We ran PBEsol+DMFT on HfNiGe in P4/nmm and found that its linear specific heat coefficient γ is 4.062 mJ/(mol K²). When PtPd2Ni6 in C2/m is calculated with PBEsol+DMFT, the linear specific heat coefficient γ is 139.77 mJ/(mol K²). We ran PBEsol+DMFT on RuAl2 in I4/mmm (-0.5% uniaxial strain along [001]) and found that its linear specific heat coefficient γ is 0.696 mJ/(mol K²). When LaNiSi2 in R3m (on the lattice of SrNiSi2) is calculated with PBEsol+DMFT, the linear specific heat coefficient γ is 5.488 mJ/(mol K²). We ran PBEsol+DMFT on NiHgGa in P42/mmc and found that its linear specific heat coefficient γ is 2.952 mJ/(mol K²). When Fe2S3 in R-3c is calculated with PBEsol+DMFT, the linear specific heat coefficient γ is 7.055 mJ/(mol K²). We ran PBEsol+DMFT on a (001)-oriented NbNi2 surface in I4/mmm (3.9 Å film) and found that its linear specific heat coefficient γ is 11.499 mJ/(mol K²). When Sr2TiMoO6 in Fm-3m is calculated with PBEsol+DMFT, the linear specific heat coefficient γ is 26.48 mJ/(mol K²).